First-principles data

| formula | symmetry | system | experiment | functional | remark | result |
|---|---|---|---|---|---|---|
| Cd2SnSiP4 | I-4 | - | - | r²SCAN | - | volume per atom 23.3 Å^3/atom |
| Ga4Rh2NiLa | R-3m, rhombohedral | - | - | r²SCAN | - | interband imaginary permittivity ε″ at 3 eV 11; interband imaginary permittivity ε″ at 5 eV 7.3 |
| Mg2SiO4 | I-42d, tetragonal | - | Mg2SiO4 (Pnma): formation enthalpy -2174 kJ/mol (298 K) | r2SCAN+D3(BJ)-ATM | - | heat of formation -3.05 eV per atom |
| baddeleyite-type NbNO | P21/c | - | - | r²SCAN | - | lowest q = 0 optical phonon frequency ν_opt (minus sign if imaginary) 152.1 cm-1; mean electronic dielectric constant ε∞ 9.394; n∞ (orientational average) 3.065 |
| Cu4Ni5Co | P4/mmm, tetragonal | - | - | PBEsol | - | average DOS within approximately ±0.2 eV of the Fermi level 1.093 states/eV per atom; largest on-site spin moment 1.651 μB |
| RhK2H2F8 | P2_1/c, monoclinic | - | - | r2SCAN shifted to the HSE06 gap | - | RI at 589 nm (along b) 1.49; n (λ = 589 nm, E at 4° to c) 1.54; refractive index nearly perpendicular to (100) at a wavelength of 589 nm 1.58 |
| Ru4HfSi3 | Im-3m | - | - | r²SCAN | - | heat of formation -0.70 eV per atom |
| NiFe2V | P4/mmm, tetragonal | - | - | r²SCAN | - | Drude plasma frequency 4.25 eV; rms Fermi velocity ⟨v_F²⟩^(1/2) 3.96 ×10⁵ m/s; product of electrical resistivity ρ and carrier mean free path λ 11.9 ×10⁻¹⁶ Ω m²; minimum plasma frequency 4.14 eV; maximum Drude plasma frequency 4.30 eV; product of bulk resistivity and mean free path (ρ0λ) along the optimal axis 11.5 ×10⁻¹⁶ Ω m² |
| CuNd3SiS7 | P6_3, hexagonal | - | - | r²SCAN | - | ΔE(VB1–VB2) 0.00 eV |
| Ga5CuTi6 | Cmmm, orthorhombic | - | - | r²SCAN | - | heat of formation -0.47 eV per atom |
| ZnTe | F-43m, cubic | (P_Te–V_Te) defect complex | - | r²SCAN | the host may rearrange around P_Te–v_Te(-1); P_Te–v_Te can rearrange into a lower defect | (-1/+1) defect level above the top of the valence band 0.99 eV |
| CuMnFeO4 | P4122 | (001) surface | - | r²SCAN | may be polar | surface energy 1.16 J m⁻² |
| Cd2MgS3 | Imm2, orthorhombic | point defect Mg_Cd, in the growth regime where the defect forms most readily | - | r2SCAN with HSE06 band edges | - | defect formation energy with EF halfway between the VBM and CBM 0.03 eV |
| ordered LaMg0.5Zn0.5 | P4/mmm, tetragonal | - | - | r²SCAN | - | modulus of elasticity in shear 21.6 GPa; modulus of elasticity in tension 55.1 GPa; Poisson's ratio ν 0.27; mass density 5.29 g/cm³; inverse volume compressibility 40.2 GPa; Ranganathan–Ostoja-Starzewski anisotropy index 2.1 |
| VScLa2O6 | P2_1/c, monoclinic | - | - | r2SCAN + spin-orbit coupling | - | orbital magnetic moment of vanadium with spins along the b axis -0.037 μB |
| Ni3CuLi4O8 | C2/m, monoclinic | - | - | r2SCAN+U shifted to the HSE06 gap | - | calculated absorption onset relative to the band gap 0.37 eV; direct-transition absorption onset at α = 10 × 10⁴ cm⁻¹ 2.45 eV; direct optical absorption coefficient α at λ = 589 nm 0.00 per μm; ideal solar cell efficiency for a 0.5 μm thick absorber with direct absorption only 13.4 % |
| Tc2GdP2 | I4/mmm, tetragonal | - | - | r²SCAN | - | modulus of the technetium nuclear quadrupole coupling e²Qq/h 24.5 MHz; frequency of the uppermost Tc NQR line 4.09 MHz; zz component of the P electric-field-gradient tensor in its principal axis system 4.95 ×10²¹ V/m²; EFG asymmetry (P) 0.00 |
| NpSc2MnO8 | Cmmm, orthorhombic | - | - | r²SCAN | - | magnitude of ms(Mn) with SOC 2.48 μB; magnitude of ms(Np) with SOC 0.96 μB |
| Zn3AgCa2 | Cm, monoclinic | - | - | r²SCAN | - | modulus of elasticity in shear 21.8 GPa; modulus of elasticity in tension 57.3 GPa; Poisson's ratio ν 0.31; mass density 5.02 g/cm³; inverse volume compressibility 51.1 GPa; Ranganathan–Ostoja-Starzewski anisotropy index 0.61 |
| Gd3ScO6 | R-3 | - | - | r²SCAN | - | electron DOS effective mass 0.84 m₀; electron effective density of states (Nc) at 300 K 1.9e+19 cm⁻³; E(next same-spin CB) − E(lowest CB) 0.16 eV; mh* 6.7 m₀; valence-band density-of-states effective mass 13 m₀; valence band effective density of states Nv at 300 K 1.2e+21 cm⁻³ |
| MnFeB | Cmcm | - | - | r²SCAN | - | zz component of the B electric-field-gradient tensor in its principal axis system -0.01 ×10²¹ V/m² |
| Mo5As4 | I4/m, tetragonal | (001) surface plane, slab: large | - | RPBE | - | nitrogen adsorption energy calculated with the RPBE functional -2.29 eV |
| MoGeSi | I4mm, tetragonal | - | - | LDA | - | lowest q = 0 optical phonon frequency ν_opt (minus sign if imaginary) 204.0 cm-1 |
| AuSn2 | R-3m | +2.25% shear strain between [11-20] and [0001] | - | r²SCAN | - | lowest q = 0 optical phonon frequency ν_opt (minus sign if imaginary) 87.40 cm-1 |
| La3Pd4P4 | Immm | - | - | r²SCAN | - | mass density 7.45 g/cm³; decomposition energy (negative if stable) 40 meV per atom; atomization energy per atom 5.06 eV per atom; Fermi-level density of states 0.34 per eV per atom |
| Bi2TeO5(100) [Aem2] on a GaAs(100) [F-43m] substrate, coincidence cell 2 | - | - | - | r2SCAN+rVV10 with HSE06 band edges | - | valence-band offset (Bi2TeO5 minus GaAs) -2.38 eV; conduction-band offset (Bi2TeO5 minus GaAs) -0.603 eV |
| GaMg2BaSi | I4mm, tetragonal | - | - | r²SCAN | - | zz component of the Si electric-field-gradient tensor in its principal axis system 1.94 ×10²¹ V/m²; EFG asymmetry (Si) 0.00 |
| BiSb3S4Te2 | Pm, monoclinic | - | - | rVV10 | doubtful | directional harmonic mean hole mass ⟨1/mh*⟩⁻¹ 0.474 m₀ |
| ordered Mg0.5Cd0.5Te | P-4m2, tetragonal | point defect V_Mg | - | r2SCAN+rVV10 with HSE06 band edges | further charges may be stable | ZPL energy for electron capture by the -1 charge state 1.20 eV; reorganisation energy λ for electron capture by a centre of charge -1 0.39 eV; average phonon energy for electron capture in charge state -1 16 meV; HR factor S, lower limit (e⁻ capture, charge state -1) 24.0; classical nonradiative multiphonon (NMP) barrier for electron capture in charge state -1 0.42 eV; free-to-bound emission peak (radiative electron capture, initial q = -1) 0.81 eV |
| Sn2Te5 | C2/m | electrons | - | HSE06 + spin-orbit coupling | - | 600 K Seebeck coefficient when doped to 1e+18 carriers per cubic centimeter -251 μV/K; 600 K Seebeck coefficient when doped to 1e+19 carriers per cubic centimeter -250 μV/K; 600 K Seebeck coefficient when doped to 1e+20 carriers per cubic centimeter -153 μV/K; 600 K Seebeck coefficient when doped to 1e+21 carriers per cubic centimeter -84 μV/K |
| NaCdAs | Pnma | electrons | - | r2SCAN + spin-orbit coupling | The undoped crystal's own electrons and holes change the coefficient by 10 μV/K or more up to 10¹⁸ per cm³ at 600 K and up to 10¹⁹ at 900 K, and the second set's often at heavier doping and lower temperature too. Those values hang on the gap, and on giving electrons and holes the same relaxation time. r2SCAN can close a real gap. HSE06 gives these bands a gap of 0.14 eV | (S²σ/τ)_max at T = 600 K 2.0 ×10¹⁰ W/(m K² s); (S²σ/τ)_max at T = 900 K 5.5 ×10¹⁰ W/(m K² s) |
| YbLiRb2Cl6 | Fm-3m, cubic | - | - | r2SCAN+rVV10 | - | maximum spin moment within an atomic sphere 0.89 μB |